Simulation summary

According to LDA, a nanosheet of alpha-GeSe (2 layers) has an energy of cleavage of 0.5 J m-2. At the PET-MAD-S 1.6+D3(BJ) (machine-learned potential) level, a nanosheet of InTe in P6₃/mmc (3 layers) shows an energy of cleavage of 0.3 J m-2. At the r2SCAN+D3(BJ) level, a nanosheet of InGaSe₂ in Cm (3 layers) shows an energy of cleavage of 0.4 J m-2. According to rev-vdW-DF2, a nanosheet of FeSe in P4/nmm (1 layer) (remark: doubtful) has an energy of cleavage of 0.4 J m-2. According to PBE+D3(BJ), a nanosheet of HfSSe in P3m1 (3 layers) has an energy of cleavage of 0.4 J m-2. According to LDA, a sheet of 4H-SnS2 in P63mc (3 layers) has an energy of cleavage of 0.2 J m-2. According to PBE+D3(BJ), a nanosheet of CdI2-type SnSe₂ (1 layer) has an energy of cleavage of 0.4 J m-2. According to PBE+D3(BJ), a nanosheet of 2H-CdI₂ in P-3m1 (2 layers) has an energy of cleavage of 0.2 J m-2. According to PET-OMat-S+D3(BJ) (machine-learned potential), a nanosheet of HfS₃ in P2₁/m (2 layers) has an energy of cleavage of 0.4 J m-2. At the LDA level, a sheet of TiSSe in P3m1 (1 layer) shows an energy of cleavage of 0.3 J m-2. At the PBE+D3(BJ) level, a nanosheet of MgZnCl₄ in C2/m (1 layer) shows an energy of cleavage of 0.2 J m-2. At the rVV10 level, a nanosheet of SnGe₃S₂Se₂ in Pm (1 layer) shows an energy of cleavage of 0.5 J m-2.